Simulation summary

Task: estimate the DFT (r2SCAN) result for the Co-Pt-Ni compound CoPt2Ni (P4/mmm).
Answer: unit cell volume 53.24 Å³ and number of atoms in the cell 4

Task: estimate the MACE-MPA-0 (machine-learned potential) result for calcium lanthanum lead oxide (CaLa2PbO6) (R-3).
Answer: unit cell volume (hexagonal axes, 30 atoms) 480.6 Å³

Task: estimate the DFT (r2SCAN) result for the Hf-Zr-Ti-Ag compound Hf3Zr2TiAg6 (Cmm2).
Answer: unit cell volume 459.7 Å³ and number of formula units Z 2

Q: What does PET-OMat-S (machine-learned potential) give for BaBiO2Cl (I4mm)?
A: The unit cell volume is 232.9 Å³ and the number of formula units Z is 2.

Task: estimate the DFT-PBEsol result for lanthanum yttrium indium sulfide (La2YIn3S6) (C2/m).
Answer: unit cell volume (24 atoms) 637.3 Å³

Task: estimate the hybrid DFT (HSE06) result for the Mo-Pt compound MoPt8 (I4/mmm).
Answer: unit cell volume 271.4 Å³ and number of formula units Z 2

Q: What does PET-OMAD-S (machine-learned potential) give for Cd4 Se1 Te3 (Amm2)?
A: The unit cell volume is 522.7 Å³ and the number of formula units Z is 2.

Q: What does DFT (r2SCAN) give for titanium silver hydride (Ti2AgH2) (I4/mmm)?
A: The unit cell volume (10 atoms) is 110.3 Å³ and the volume per atom is 11.03 Å³.

Q: What does DFT (r2SCAN) give for cobalt iron selenide (Co2Fe3Se13) (P21/m)?
A: The unit cell volume is 667.8 Å³ and the number of atoms in the cell is 36.

Q: What does DFT (r2SCAN) give for Sr3La2Sb4 (P21)?
A: The unit cell volume (18 atoms) is 637.7 Å³ and the volume per atom is 35.43 Å³.

Task: estimate the DFT-PBEsol result for tantalum niobium nitride (Ta5Nb3N8) (Amm2).
Answer: unit cell volume (32 atoms) 334.0 Å³

Q: What does PET-OMat-S (machine-learned potential) give for RbLiZnS2 (C2/c)?
A: The unit cell volume is 458.0 Å³, the number of formula units Z is 4 and the volume per atom is 22.90 Å³.